Simulation summary

compound & symmetry & method & result \\
\hline
monoclinic vanadium trioxide & - & HSE06 & cell volume V (20 atoms) 201.0 Å³; volume per atom 10.05 Å³ \\
hafnium tin oxide Hf3SnO8 & P-43m & SevenNet-l3i5 (machine-learned potential) & cell volume 135.5 Å³; number of atoms in the cell 12 \\
gold aluminum sulfide AuAlS3 & Pmma & HSE06+D3 & cell volume V (10 atoms) 210.7 Å³; volume per atom 21.07 Å³ \\
Zr8O2N & P-3m1 & r²SCAN & cell volume (Z = 1) 204.2 Å³ \\
SnO2 & Pbca & rigid-ion Morse (force field) & conventional cell volume (Z = 8) 298.4 Å³; volume per atom 12.43 Å³ \\
hafnium vanadium antimonide Hf6VSb2 & P-62m & r²SCAN & conventional cell volume 189.1 Å³; number of atoms in the cell 9; volume per atom 21.01 Å³ \\
CdPb4Se2Te3 & R3m & PET-OMat-S (machine-learned potential) & cell volume (hexagonal axes) 956.0 Å³; number of atoms in the cell 30 \\
intermetallic SrPd2Zn & R-3m & r²SCAN+SOC & unit cell volume (hexagonal axes, 12 atoms) 260.3 Å³; volume per atom 21.69 Å³ \\
half-Heusler RhTiSb & - & r²SCANh & conventional cell volume 225.1 Å³; number of formula units Z 4 \\
dimagnesium tricarbide (Mg2C3) & Pnnm & PBEsol+D3(BJ) & volume of the conventional unit cell 121.7 Å³; number of atoms in the cell 10 \\
BeRb2SiO4 & Fddd & r²SCAN & volume of the conventional unit cell 1028 Å³; number of atoms in the cell 64 \\
thallium copper vanadium oxide TlCu2VO5 & P4mm & r²SCAN+U+rVV10 & cell volume V 129.8 Å³; number of formula units Z 1 \\
CaYGa3 & Cmcm & r²SCAN & cell volume V 456.8 Å³; number of formula units Z 4; volume per atom 22.84 Å³ \\
zinc blende aluminium nitride & - & r²SCAN+D4 & cell volume (8 atoms) 82.67 Å³ \\
antifluorite dimagnesium plumbide & - & PET-OMAD-S (machine-learned potential) & unit cell volume (12 atoms) 318.1 Å³ \\
TaSi2C3 & P3m1 & MACE-MPA-0 (machine-learned potential) & volume of the unit cell 70.94 Å³; number of formula units Z 1 \\